First-principles data

When GaInS2 (I4/mcm) is calculated with r²SCAN, the rigidity modulus is 26.6 GPa, the modulus of elasticity in tension is 65.0 GPa, the Poisson's coefficient ν is 0.22, the calculated density is 4.49 g/cc, the B is 38.7 GPa and the universal anisotropy factor AU is 0.65.